Simulation summary

We ran r²SCAN on Ga5Sn (No. 71) and found that its unscreened intraband plasma energy is 9.87 eV, its lowest principal unscreened plasma frequency is 8.95 eV, its lowest plasmon excitation energy is 13.70 eV, its quasi-static Q_LSPR (−ε1/ε2) at 633 nm is 1.9, its solar absorptivity of the opaque material is 10 % and its T_lum (film thickness 10 nm) is 10 %.